Computed values

## La₆Rh₄Ag (space group Cmcm)
r2SCAN results
energy above hull: 39 meV/atom
cohesive energy: 5.02 eV/atom
states at Fermi level: 0.56 per eV per atom
unenhanced Sommerfeld coefficient: 14.5 mJ/(mol K²)
density: 7.32 g/cm³

## Ni₂₃B₆ (space group Fm3̄m)
r2SCAN results
energy above hull: 29 meV/atom
cohesive energy: 5.14 eV/atom
states at Fermi level: 0.74 per eV per atom
unenhanced Sommerfeld coefficient: 50.5 mJ/(mol K²)
density: 8.51 g/cm³

## Ba₆MgZn (space group I4/mmm)
r2SCAN results
energy above hull: 23 meV/atom
cohesive energy: 1.98 eV/atom
states at Fermi level: 0.87 per eV per atom
unenhanced Sommerfeld coefficient: 16.32 mJ/(mol K²)
density: 3.65 g/cm³

## KHgMn₂Cl₈ (space group P1̄)
r2SCAN+U+rVV10 results
energy above hull: 99 meV/atom
states at Fermi level: 0.25 per eV per atom
unenhanced Sommerfeld coefficient: 7.1 mJ/(mol K²)
density: 3.40 g/cm³
formation energy with spin-orbit coupling: -1.318 eV/atom

## TiTa₃Nb₄ (space group P4/mmm)
r2SCAN results
energy above hull: 33 meV/atom
cohesive energy: 6.76 eV/atom
states at Fermi level: 1.47 per eV per atom
unenhanced Sommerfeld coefficient: 27.76 mJ/(mol K²)
density: 11.12 g/cm³
formation energy with spin-orbit coupling: 0.026 eV/atom

## HfZrTiNi3PdAs4 (space group Pm)
r2SCAN results
energy above hull: 21 meV/atom
cohesive energy: 5.02 eV/atom
states at Fermi level: 0.13 per eV per atom
unenhanced Sommerfeld coefficient: 3.5 mJ/(mol K²)
density: 8.47 g/cm³
formation energy with spin-orbit coupling: -0.813 eV/atom

## LaPt₂Al₄ (space group Pnma)
r2SCAN results
energy above hull: 0.0 meV/atom
cohesive energy: 5.29 eV/atom
states at Fermi level: 0.35 per eV per atom
unenhanced Sommerfeld coefficient: 5.74 mJ/(mol K²)
density: 8.06 g/cm³
formation energy with spin-orbit coupling: -1.043 eV/atom

## Co4ZnGe2 (space group R-3m)
r2SCAN results
energy above hull: 177 meV/atom
cohesive energy: 3.92 eV/atom
states at Fermi level: 0.43 per eV per atom
unenhanced Sommerfeld coefficient: 7.00 mJ/(mol K²)
density: 8.67 g/cm³

## Y2Pd5Ga (space group I4mm)
r2SCAN results
energy above hull: 98 meV/atom
cohesive energy: 4.77 eV/atom
states at Fermi level: 0.29 per eV per atom
unenhanced Sommerfeld coefficient: 5.36 mJ/(mol K²)
density: 9.05 g/cm³

## Hf3MnCo2 (space group P4/mmm)
r2SCAN results
energy above hull: 47 meV/atom
cohesive energy: 5.57 eV/atom
states at Fermi level: 0.50 per eV per atom
unenhanced Sommerfeld coefficient: 7.08 mJ/(mol K²)
density: 12.47 g/cm³
formation energy with spin-orbit coupling: -0.287 eV/atom

## VMo2Si (space group Ama2)
r2SCAN results
energy above hull: 0.0 meV/atom
cohesive energy: 5.61 eV/atom
states at Fermi level: 0.46 per eV per atom
unenhanced Sommerfeld coefficient: 4.32 mJ/(mol K²)
density: 8.07 g/cm³

## Hf₂ZrAlN (space group Cmcm)
r2SCAN results
energy above hull: 1 meV/atom
cohesive energy: 6.42 eV/atom
states at Fermi level: 0.47 per eV per atom
unenhanced Sommerfeld coefficient: 5.55 mJ/(mol K²)
density: 9.62 g/cm³
formation energy with spin-orbit coupling: -1.067 eV/atom